Calculated properties

r2SCAN meta-GGA run on CaSb2O(PO4)2 (Pnma) finished: electrons per atom (filled shells, O 2p) = 5.1, band centre from the valence band top (filled shells, O 2p) = -3.92 eV
r2SCAN+rVV10 shifted to the HSE06 gap run on Bi3CeK4S8 (R-3m) finished: refractive index at long wavelengths = 2.33, electronic permittivity = 5.42, refractive index at 589 nm = 2.43, birefringence at long wavelengths = 0.170, birefringence at 589 nm = 0.210, onset of direct absorption at 1 per μm = 2.58 eV